Simulation summary

| formula | symmetry | theory | result |
|---|---|---|---|
| intermetallic Ti<sub>5</sub>Mn<sub>4</sub>Fe | #123 | DFT-PBEsol | conventional cell volume 127.0 Å³; number of formula units Z 1 |
| sodium lanthanum selenide (NaLa<sub>2</sub>Se<sub>3</sub>) | #164 | DFT-PBEsol | conventional cell volume (Z = 1) 164.6 Å³; volume per atom 27.43 Å³ |
| ordered Ba<sub>0.5</sub>Sr<sub>0.5</sub>O | #65 | r2SCAN+D4 | conventional cell volume (16 atoms) 396.5 Å³ |
| intermetallic Fe<sub>4</sub>CoPdAu<sub>2</sub> | #139 | DFT-PBEsol | conventional cell volume (16 atoms) 211.2 Å³; volume per atom 13.20 Å³ |
| In<sub>2</sub>Al<sub>5</sub>Sb<sub>6</sub>As | #160 | r2SCAN-L | conventional cell volume (hexagonal axes) 1262 Å³; number of atoms in the cell 42 |
| sodium tripolyphosphate | #15 | r2SCAN+rVV10 | conventional cell volume (72 atoms) 905.8 Å³; volume per atom 12.58 Å³ |
| Ta<sub>4</sub>AuC<sub>2</sub>As | #187 | DFT-HSE06 | conventional cell volume 115.2 Å³; number of formula units Z 1 |
| C15 CaPt2 | Fd-3m | WC | conventional cell volume (24 atoms) 442.1 Å³; volume per atom 18.42 Å³ |